{"compound": "hexagonal CoSc2SnO6", "space_group": "P-6m2, no. 187", "method": "DFT-PBEsol", "unit cell volume (10 atoms) [Å³]": 118.6}
{"compound": "AlB2-type vanadium diboride", "space_group": "P6/mmm, no. 191", "method": "DFT-PBEsol", "unit cell volume (Z = 1) [Å³]": 23.02}
{"compound": "tetragonal Sc2ZrIn", "space_group": "P4/mmm, no. 123", "method": "DFT-PBEsol", "unit cell volume (Z = 1) [Å³]": 89.21, "volume per atom [Å³]": 22.30}
{"compound": "cubic Sc2AlIn", "space_group": "Fm-3m, no. 225", "method": "SevenNet-0 (machine-learned potential)", "unit cell volume (16 atoms) [Å³]": 338.4}